* GdYPt4Sn2 (P-6m2): DFT (r2SCAN) calculated band gap with spin-orbit coupling 0.00 eV
* Rh5Ir2Pt (I4/mmm): DFT (r2SCAN) calculated band gap with spin-orbit coupling 0.00 eV